When intermetallic MoCrNiRh in Pmmm is calculated with DFT (r2SCAN), the cell volume per atom is 13.1 A^3/atom.

We ran DFT (r2SCAN) on La3Zn2Sb3O14 in R-3m and found that its C11 is 268 GPa, its C12 is 103 GPa, its C13 is 115 GPa, its C33 is 300 GPa, its C44 is 79.7 GPa and its C14 is 3.4 GPa.

When intermetallic MgCoIn₄ in Pmma is calculated with DFT (r2SCAN), the maximum ρλ over the transport axes is 35.9 ×10⁻¹⁶ Ω m².

We ran hybrid DFT (HSE06) on Mn2FeSi3 in Cmmm and found that its calculated E_gap is 0.00 eV.

We ran HSE06 + SOC on conduction-band electrons in Ag₂SnSe₂S in Cmc2₁ and found that its Seebeck coefficient at room temperature and a carrier concentration of 1e+18 cm⁻³ is -224 μV/K, its Seebeck coefficient at room temperature and a carrier concentration of 1e+19 cm⁻³ is -79 μV/K and its Seebeck coefficient at room temperature and a carrier concentration of 1e+20 cm⁻³ is -23 μV/K.

When the (112̄0) surface of Sc₂GeTe in R3m (film thickness 4.0 Å) is calculated with DFT (PBEsol), the mean NN distance is 2.627 angstrom, the film thickness (nucleus to nucleus) is 2.543 angstrom and the shortest nearest-neighbor distance is 2.558 angstrom.

When a V₂O₅(001)/InSb(110) stack is calculated with r²SCAN+rVV10, the work of separation per unit area is 0.73 J/m², the shortest interatomic distance across the interface is 2.07 angstrom and the interface dipole potential step ΔV is 2.59 eV.

We ran r²SCAN+U+rVV10 on NaFeAuI₅ (sodium iron gold iodide) in C2/c and found that its formation energy is -0.46 eV atom⁻¹.

We ran r²SCAN + SOC on intermetallic Zr₂CoAl₃ in P6₃/mmc and found that its MCA constant is 0.075 MJ/m³, its magnetocrystalline anisotropy energy is 0.047 meV per magnetic atom, its μ₀H_a is 0.63 T, its magnetic hardness parameter √(K/(μ₀M_s²)) is 1.02, its upper limit of the energy product is 18 kJ/m³ and its spin magnetization μ₀M is 0.30 T.

When the (311) surface of Cu2ZnO4 in Fd-3m (ending in 3 O over O, from the bulk band edges) is calculated with DFT (r2SCAN), the E_vac − E_CBM is 6.52 eV.

When Mg₂ZnS₃ (magnesium zinc sulfide) in Cc is calculated with hybrid DFT (HSE06), the calculated E_gap is 4.14 eV.

When irarsite (IrAsS) in P2₁3 is calculated with DFT (r2SCAN), the frequency of the lowest Γ-point optical mode (negative values denote imaginary frequencies) is 129.5 1/cm, the mean electronic dielectric constant ε∞ is 13.84, the isotropically averaged refractive index n(λ → ∞) is 3.720 and the ne − no is 0.000.

We ran DFT (r2SCAN) on YCoGe (yttrium cobalt germanide) in P4/nmm and found that its mean Bader atomic volume of yttrium is 16.5 Å3, its mean Bader atomic volume of cobalt is 14.1 Å3 and its mean Bader atomic volume of germanium is 25.1 Å3.

When interstitial H in Ca3Al2O6 in I4/mmm (in the growth that favours it most) is calculated with r²SCAN with HSE06 band edges, the formation energy with the Fermi level at midgap is 0.90 eV.

When GdPo in P6̄m2 is calculated with r²SCAN+rVV10 (remark: Two compounds that might be among its lowest competing phases, Gd8Po3 (structure by analogy, space group C2/m, with 44 atoms in its primitive cell) and Gd2Po (structure by analogy, space group Pnma, with 36 atoms in its primitive cell), went uncalculated, so the energy above the hull may be too low), the ΔE_hull is 0.0 meV atom⁻¹.

When AgAlP2O7 in P21/c is calculated with DFT (r2SCAN), the silver electric field gradient (Vzz) is -7.79 ×10²¹ V/m², the Ag quadrupolar asymmetry parameter ηQ is 0.29, the aluminum electric field gradient (Vzz) is 0.46 ×10²¹ V/m², the Al quadrupolar asymmetry parameter ηQ is 0.06, the Al quadrupolar coupling constant CQ (absolute value) is 1.63 MHz and the highest NQR transition frequency for Al is 0.489 MHz.